First-principles data

At the r²SCAN level, Zr2Fe2Al [#65] shows an energy above hull of 169 meV/atom, a cohesive energy of 5.03 eV/atom, a states at Fermi level of 0.55 per eV per atom, an unenhanced Sommerfeld coefficient of 6.45 mJ/(mol K²) and a density of 6.23 g/cm³.

At the r²SCAN level, Ru2TaSn [#139] shows an energy above hull of 0.0 meV/atom, a cohesive energy of 6.30 eV/atom, a states at Fermi level of 0.34 per eV per atom, an unenhanced Sommerfeld coefficient of 3.20 mJ/(mol K²), a density of 13.05 g/cm³ and a formation energy with spin-orbit coupling of -0.349 eV/atom.

At the r²SCAN level, KCd13 [#226] shows an energy above hull of 0.0 meV/atom, a cohesive energy of 1.14 eV/atom, a states at Fermi level of 0.16 per eV per atom, an unenhanced Sommerfeld coefficient of 5.3 mJ/(mol K²) and a density of 7.51 g/cm³.

At the r²SCAN level, Mg2WRh5B2 [#127] shows an energy above hull of 34 meV/atom, a cohesive energy of 5.57 eV/atom, a states at Fermi level of 0.32 per eV per atom, an unenhanced Sommerfeld coefficient of 7.6 mJ/(mol K²), a density of 9.71 g/cm³ and a formation energy with spin-orbit coupling of -0.471 eV/atom.